Simulation summary

## a-Si33.33O66.67 (at.%), Ti in an interstitial position (Ti_i), site-averaged
HSE06 results
remark: this method failed its lab check; a learned potential made the glass; HSE06 spreads holes too much in silica
effective correlation energy U (charge +1): 0.69 eV

## a-Si36.36N18.18O45.45 (at.%), C in an interstitial position (C_i), site-averaged
HSE06 results
remark: this method failed its lab check in oxides; a learned potential made the glass; HSE06 spreads holes too much in silica
effective correlation energy U (charge +1): -0.60 eV
effective correlation energy U (charge -1): 0.87 eV

## amorphous Al2O3, interstitial B, mean over sites
HSE06 results
remark: this method failed its lab check; a learned potential made the glass
effective correlation energy U (charge +2): -1.58 eV

## a-La40O60 (at.%), Sn at the La position (SnLa), site-averaged
HSE06 results
remark: this method failed its lab check; a learned potential made the glass
effective correlation energy U (charge 0): -1.38 eV